MgZrN2 [R-3m]
functional: r2SCAN
Zr–N nearest-neighbor distance: 2.22 Å
Mg–N nearest-neighbor distance: 2.29 Å

monoclinic Ca$_2$P$_2$S$_6$ [C2/m]
functional: r²SCAN+rVV10
P–S nearest-neighbor distance: 2.03 Å
Ca–S nearest-neighbor distance: 2.83 Å